First-principles data

- KLiZnO₂ (P3m1): DFT-PBEsol cell volume 62.57 Å³, number of formula units Z 1
- ZrMo₂Se₈ (P3̄m1): rVV10 volume of the conventional unit cell (11 atoms) 320.8 Å³, volume per atom 29.16 Å³
- VSnO₄ (Cmmm): DFT-PBEsol unit-cell volume (Z = 2) 131.1 Å³
- Mg₃Pt₆CoNi₂ (C2/m): DFT-HSE06 conventional cell volume (24 atoms) 348.4 Å³
- Ba₂TiTaO₆ (P4/mmm): DFT-r2SCAN unit cell volume (Z = 1) 133.4 Å³
- FeAuSi₂ (Cc): DFT-r2SCAN cell volume V 1315 Å³, number of atoms in the cell 96, volume per atom 13.70 Å³
- (AsH₃)(H₂S)₃(As₄S₄)₄ (P1): r²SCAN+rVV10 volume of the conventional unit cell 1013 Å³, number of formula units Z 1, volume per atom 22.52 Å³
- B₃P₂N (P3m1): DFT-PBEsol unit cell volume (Z = 2) 115.9 Å³, volume per atom 9.656 Å³
- L12 titanium trialuminide (Pm3̄m): DFT-PBE unit cell volume (4 atoms) 63.08 Å³, volume per atom 15.77 Å³
- vanadium (Im3̄m): PET-OMat-S (machine-learned potential) volume of the conventional unit cell (2 atoms) 26.86 Å³
- AgCrS2 (R3m): PET-OMat-S (machine-learned potential) unit cell volume (hexagonal axes) 222.0 Å³, number of formula units Z 3
- MgLaCoAl₂ (P4/mmm): DFT (LDA) unit-cell volume 95.40 Å³, number of atoms in the cell 5, volume per atom 19.08 Å³
- GeSb₂SeTe₃ (R3m): rev-vdW-DF2 volume of the conventional unit cell (hexagonal axes, 21 atoms) 628.1 Å³
- Cs₃Ag₂NpBr₉ (P3̄m1): r²SCAN+rVV10 unit cell volume (15 atoms) 521.6 Å³
- CrMnSb2O8 (Cmmm): DFT-r2SCAN volume of the conventional unit cell (Z = 2) 264.4 Å³
- YMoN2 (P4/mmm): DFT-r2SCAN conventional cell volume 51.32 Å³, number of formula units Z 1, volume per atom 12.83 Å³